Simulation summary

- AuInSe₂ (#113): HSE06 calculated 1L band gap 3.14 eV